Computed values

tetragonal lithium gallate (LiGaO2) in I-42d was studied in r²SCAN, where its cell volume V (Z = 4) equals 172.1 Å³.